When O8 Sr3 Ta2(001) surface (C2/c) (terminated by half a layer of Sr, with O, O, Ta, O, O, Sr, O, O, Ta, O, O, 2 Sr and O beneath, from the bulk band edges) is calculated with r²SCAN, the E_vac − E_CBM is 1.67 eV.
We ran Boltzmann equation in r2SCAN+U on Mg6VO7 (R-3) (temperature: 300, grain: 20) and found that its average phonon linewidth-to-frequency ratio at 300 K from the Boltzmann transport equation with r2SCAN+U is 0.69 %.
We ran r2SCAN+rVV10 on La3HfSe6 (Pnnm) and found that its 5d-projected local density of states at the Fermi level per eV per lanthanum atom is 0.35, its 4f-projected local density of states at the Fermi level per eV per lanthanum atom is 0.079, its 5d-projected local density of states at the Fermi level per eV per hafnium atom is 0.62 and its 4p-projected local density of states at the Fermi level per eV per selenium atom is 0.032.
When Ti2Cu2Au (P4/mbm) is calculated with r²SCAN, the computed Eg^SOC is 0.00 eV.
When substitutional Sn on the Si site in davemaoite (calcium metasilicate) (Pm-3m) (1 in 8) is calculated with GGA-PBEsol, the ΔE_sub is 4.88 eV.
When Hf3 Te2 (I4/mmm) is calculated with Eliashberg theory (on r2SCAN's linear response, with PBEsol's spin-orbit correction), the Sommerfeld constant from r2SCAN with any spin-orbit coupling correction included is 5.85 mJ/(mol K²), the Tc (anisotropic Eliashberg, r2SCAN, any SOC correction included) is 0.3 K, the EPC constant λ (r2SCAN, SOC-corrected where applicable) is 0.37, the r2SCAN superconducting transition temperature from isotropic Eliashberg theory including any spin-orbit correction is 0.0 K, the twice the first moment of the Eliashberg function α²F(ω) is 43.3 meV² and the logarithmic moment ω_log of the Eliashberg spectral function at the r2SCAN level, after any spin-orbit correction is 8.7 meV.
We ran r2SCAN+rVV10 on Np1 Sb1 Te4 (C2/m) and found that its Drude plasma energy ħΩ_p is 2.38 eV, its Fermi velocity vF (rms) is 4.42 ×10⁵ m/s, its product of electrical resistivity ρ and carrier mean free path λ is 40.6 ×10⁻¹⁶ Ω m², its minimum plasma frequency is 1.54 eV, its ωp,max is 2.80 eV and its product of bulk resistivity and mean free path (ρ0λ) along the optimal axis is 30.7 ×10⁻¹⁶ Ω m².
When Ca1 Zn5 (P6/mmm) is calculated with r²SCAN, the Drude plasma energy ħΩ_p is 6.19 eV, the Fermi velocity vF (rms) is 9.06 ×10⁵ m/s, the product of electrical resistivity ρ and carrier mean free path λ is 12.3 ×10⁻¹⁶ Ω m², the minimum plasma frequency is 5.88 eV, the ωp,max is 6.77 eV and the product of bulk resistivity and mean free path (ρ0λ) along the optimal axis is 11.2 ×10⁻¹⁶ Ω m².
When the (103) surface of YCuSb2 (P4/nmm) is calculated with GGA-PBEsol, the surface formation energy is 0.86 J/m².
We ran r²SCAN on Ge1 Rh2 Y1 (I4/mmm) and found that its occupation n_4p per Ge atom is 2.7 and its band center ε_4p − EF of occupied Ge states is -3.87 eV.
We ran r2SCAN+rVV10 on Cr1 Mn1 Sc1 Te4 (Imma) and found that its compression modulus is 53 GPa.
We ran r²SCAN on C2 S1 Si1 Zr4 (P-6m2) and found that its DOS at the Fermi level is 0.41 per eV per atom.
We ran r2SCAN with HSE06 band edges on Sn on Zn's site in Zn2Sn2AsP3 (C2) and found that its number of singly occupied orbitals in the +2 charge state is 0.00, its number of singly occupied orbitals in the +1 charge state is 1 and its number of singly occupied orbitals in the 0 charge state is 0.00.
When Br8 Cs3 K3 Mn1 (R-3m) is calculated with r2SCAN+U+rVV10 shifted to the HSE06 gap, the direct absorption onset at α = 1 μm⁻¹ is 5.12 eV, the computed absorption onset energy minus bandgap is 0.65 eV, the direct absorption onset at α = 10 μm⁻¹ is 5.91 eV, the absorption coefficient at 589 nm from direct transitions is 0.00 per μm and the limiting efficiency of a 0.5-micrometre-thick solar cell based on the direct absorption spectrum is 0.0 %.
When ordered Ba1.5Sr0.5Si (Pmc21) is calculated with r2SCAN with spin–orbit coupling (remark: The undoped crystal's own electrons and holes change the coefficient by 10 μV/K or more up to 10¹⁹ per cm³ at 600 K and up to 10²⁰ at 900 K, and the second set's often at heavier doping and lower temperature too. Those values, of which some even have their sign reversed, hang on the gap, and on giving electrons and holes the same relaxation time. r2SCAN usually makes a gap too narrow. HSE06 gives these bands a gap of 0.60 eV), the undoped Seebeck coefficient at 300 K in the density-of-states scattering model is -389 uV/K, the undoped Seebeck coefficient at 600 K in the density-of-states scattering model is -267 uV/K and the undoped Seebeck coefficient at 900 K in the density-of-states scattering model is -215 uV/K.
When Br6 Mn1 Rb2 Sn1 (Fm-3m) is calculated with r2SCAN+U+rVV10, the magnitude of ms(Mn) with SOC is 4.50 μ_B.
When an As vacancy in As4 Cd1 Ga4 S1 (R3m) (site 3a at 0 0 0.05) is calculated with HSE (remark: further charges may be stable), the (+3/+1) level relative to the valence band maximum is 0.21 eV, the (+3/+1) level's depth below the conduction band minimum is 1.03 eV, the (+1/-1) level relative to the valence band maximum is 0.91 eV and the (+1/-1) level's depth below the conduction band minimum is 0.33 eV.
We ran PBEsol+DMFT at 600 K with a fixed double counting, paramagnetic on D022 VPd3 (I4/mmm) (double counting: fixed, bands: pbesol, kelvin: 600) and found that its band gap of the paramagnetic state from DMFT is 0.0 eV, its m*/m_DFT from DMFT is 1.70, its Sommerfeld coefficient γ per formula unit from DMFT is 14.5 mJ/(mol K²), its largest long-lived local moment along one axis in paramagnetic DMFT is 0.97 μ_B and its largest single-axis instantaneous local moment from dynamical mean-field theory is 2.16 μ_B.
When Mg3Zn2In2 (C2/m) is calculated with r²SCAN, the unscreened Drude ħω_p is 7.50 eV, the lowest unscreened intraband plasma energy over electric-field directions is 6.79 eV, the lowest volume plasmon energy Ep is 11.46 eV, the plasmonic figure of merit −ε′/ε″ at 633 nm is 0.79, the solar absorptance αs (opaque) is 19 % and the luminous transmittance of a 10 nm thick film is 14 %.
We ran r²SCAN on Cr6 P4 Zr1 (P-6m2) and found that its shear modulus of elasticity is 107 GPa, its Young modulus is 252 GPa, its Poisson's ratio (μ) is 0.18, its ρ is 5.95 g/cm^3, its bulk modulus (K) is 131 GPa and its A^U is 0.14.
We ran r²SCAN on Co5 Ge1 Mn6 (Cmmm) and found that its compression modulus is 108 GPa.
We ran r2SCAN with hybrid band edges on amorphous Be0.8Si0.2O1.2 on GaN (remark: a learned potential made the glass; this method failed a lab check: barrier for electrons) and found that its conduction band offset (CBO, Be0.8Si0.2O1.2 relative to GaN) is 3.382 eV.
We ran HSE06 with spin–orbit coupling on electrons as charge carriers in ordered Mg0.5Zn0.5Se (Pna21) and found that its thermoelectric power (TEP) at 600 K with doping of 1e+18 per cubic centimetre is -363 uV/K, its thermoelectric power (TEP) at 600 K with doping of 1e+19 per cubic centimetre is -177 uV/K and its thermoelectric power (TEP) at 600 K with doping of 1e+20 per cubic centimetre is -54 uV/K.
When S vacancy in HgCd2S3 (Cc) (site 4a at 0.37 0.42 0.12, in the growth that favours it most) is calculated with r2SCAN+rVV10 with HSE06 band edges (remark: further charges may be stable), the formation energy in the +2 charge state with the Fermi level at the valence band maximum is -0.20 eV and the formation energy in the 0 charge state with the Fermi level at the valence band maximum is 1.46 eV.